First-principles data

| crystal | space group | case | theory | result |
|---|---|---|---|---|
| YTe₂ | Immm | - | r2SCAN+rVV10 | calculated E_g^SOC 0.00 eV |
| CrI3 | R-3 | - | r2SCAN+U+rVV10 shifted to the HSE06 gap | refractive index for 589 nm light polarised normal to the c axis 3.54; refractive index along the c axis at 589 nm 3.23 |
| La₄Al₂O | I4/mmm | using the La₄Ga₂O cell parameters | HSE | density of states within about 0.2 eV of the Fermi energy 0.539 states/eV per atom |
| TiIrPdAl | I4̄m2 | - | r²SCAN | reflectance at 450 nm 52 %; reflectance at 550 nm 50 %; reflectance at 633 nm 50 %; reflectance at 650 nm 51 % |